Simulation summary

According to PBEsol, Fe2PtNi (space group Cmmm) has a unit cell volume of 98.35 Å³ and a number of formula units Z of 2. At the revTPSS level, Ti3Ru2Al3 (space group Pmm2) shows a unit cell volume (Z = 1) of 117.4 Å³. At the LDA level, PbZrO2Se (space group P4mm) shows a unit cell volume of 93.97 Å³, a number of atoms in the cell of 5 and a volume per atom of 18.79 Å³. At the PBEsol level, Ni5Sb (space group Cmmm) shows a unit cell volume of 140.6 Å³ and a number of atoms in the cell of 12. At the HSE12s level, TiSi (titanium monosilicide) (space group Pm-3m) shows a unit cell volume (Z = 1) of 29.35 Å³. At the PBEsol level, SrHfSb (space group I4/mmm) shows a unit cell volume (12 atoms) of 339.0 Å³ and a volume per atom of 28.25 Å³. According to r²SCAN, ScTiCoRu (space group P4mm) has a unit cell volume (Z = 1) of 59.56 Å³. According to MS1, hexagonal lanthanum sesquioxide (space group P-3m1) has a unit cell volume of 82.12 Å³ and a number of formula units Z of 1. According to PBE+U, Li5Cr4CoO10 (space group R-3m) has a unit cell volume (hexagonal axes) of 540.6 Å³ and a number of atoms in the cell of 60. According to LDA, InGa2Al3N6 (space group Cm) has a unit cell volume of 271.1 Å³ and a number of formula units Z of 2. According to r²SCAN+rVV10, HgBeSe2 (space group I-42d) has a unit cell volume of 352.6 Å³ and a number of atoms in the cell of 16. At the PBEsol level, Cd3Cu4O7 (space group Imm2) shows a unit cell volume (28 atoms) of 319.6 Å³.